Calculated properties

When Na₂PtH₃ (space group P4₂/mmc, #131) is calculated with DFT-PBEsol, the conventional cell volume is 148.7 Å³, the number of formula units Z is 2 and the volume per atom is 12.39 Å³.
When LaNi (space group Cmcm, #63) is calculated with DFT (r2SCAN), the conventional cell volume is 181.8 Å³, the number of formula units Z is 4 and the volume per atom is 22.73 Å³.
We ran DFT-PBEsol on GeSi₄C (space group Imm2, #44) and found that its volume of the unit cell is 203.1 Å³, its number of atoms in the cell is 12 and its volume per atom is 16.93 Å³.
We ran DFT (r2SCAN) on Cd₂Pb₃S₃Se₂ (space group R3̄m, #166) and found that its conventional cell volume (hexagonal axes) is 752.2 Å³ and its number of formula units Z is 3.
When Mg2InN (space group P63/mmc) is calculated with DFT (r2SCAN), the conventional cell volume (8 atoms) is 135.4 Å³.
We ran DFT (r2SCAN) on GeTe (space group P4/m, #83) and found that its volume of the unit cell (16 atoms) is 520.9 Å³ and its volume per atom is 32.56 Å³.
When In2Ga3O6N (space group R3m) is calculated with DFT (r2SCAN), the unit cell volume (hexagonal axes, Z = 3) is 414.7 Å³ and the volume per atom is 11.52 Å³.
We ran DFT (r2SCAN) on ScNi₅ (space group P6/mmm, #191) and found that its unit cell volume (Z = 1) is 74.94 Å³ and its volume per atom is 12.49 Å³.
We ran MACE-MPA-0 (machine-learned potential) on CoPd₂PtSe₆ (space group R3̄, #148) and found that its cell volume V (hexagonal axes) is 603.8 Å³, its number of formula units Z is 3 and its volume per atom is 20.13 Å³.
When Na₂Ho₃F₁₁ (space group P1, #1) is calculated with DFT (r2SCAN), the unit cell volume is 216.0 Å³ and the number of atoms in the cell is 16.
When roterbärite (CuPdBiSe₃) is calculated with hybrid DFT (HSE06), the volume of the conventional unit cell (Z = 4) is 567.1 Å³.
We ran r²SCAN0 on Cs₂MgH₄ (space group I4/mmm, #139) and found that its unit cell volume is 271.2 Å³ and its number of atoms in the cell is 14.
When ordered Cs₀.₂₅Rb₀.₂₅Li₀.₅Br (space group Amm2, #38) is calculated with DFT-PBEsol, the conventional cell volume is 511.6 Å³, the number of atoms in the cell is 16 and the volume per atom is 31.98 Å³.
We ran r²SCAN+rVV10 on Y₄ZrSb₅ (space group I4/m, #87) and found that its unit cell volume is 566.8 Å³ and its number of atoms in the cell is 20.
We ran DFT-PBEsol on ordered W₀.₂₅Mo₀.₇₅ (space group P2/m, #10) and found that its unit-cell volume is 61.81 Å³, its number of atoms in the cell is 4 and its volume per atom is 15.45 Å³.
When trirutile Li₂TiF₆ is calculated with DFT-PBE, the cell volume V (18 atoms) is 201.7 Å³ and the volume per atom is 11.20 Å³.